Calculated properties

formula  symmetry  system  functional  result
Sr2Ru3O10 (strontium ruthenium oxide)  #12  -  PBE  magnetic moment per atom 0.00 μ_B/atom
CsTaB2O6  #31  -  PBE  magnetic moment per atom 0.00 μ_B/atom
BaAuGaH4 (barium gold gallium hydride)  #186  -  HSE06  computed direct band gap 2.49 eV
3R-niobium diselenide  #160  ultrathin sheet, 2-layer slab  PBE+D3(BJ)  cleaving energy 0.62 J m-2
PdSnS (palladium tin sulfide)  #198  -  PBE  theoretical density 7.13 g/cc; energy relative to competing phases -20 meV per atom; energy of cohesion 3.80 eV/atom
IrGaGe  F-43m  -  r2SCAN  theoretical density 10.83 g/cc; energy of cohesion 4.91 eV/atom; density of states at the Fermi level 0.55 per eV per atom
Ti2VCN2  #139  -  PBEsol  product of resistivity and electron mean free path in the ab plane 6.255 10⁻¹⁶ Ω m²; ρλ along the c-axis 25.80 10⁻¹⁶ Ω m²; Poisson's ratio νH in the Hill approximation 0.222; longitudinal wave velocity of the polycrystalline aggregate 10.12 km/s; polycrystalline shear wave velocity 6.047 km/s; elastic Debye temperature θD 953.1 K
LiMg2MnO4 (lithium magnesium manganese oxide)  #74  -  r2SCAN+U  theoretical density 4.03 g/cc; density of states at the Fermi level 0.06 per eV per atom
ScP3O8F2  #1  -  r2SCAN  high-frequency dielectric constant ε∞ 2.43; lowest zone-center optical phonon frequency 69 1/cm; highest phonon frequency at Γ with the non-analytical term correction 1348 1/cm
Rb2NiPtF6  P4/mmm  -  r2SCAN+U  heat of formation -2.22 eV/atom
Ca-Cu compound CaCu5  #191  -  LDA  mean atomic volume 13.8 Å^3/atom
Ir2BeAl  Fm-3m  (100) surface  r2SCAN  specific surface energy 2.86 J m-2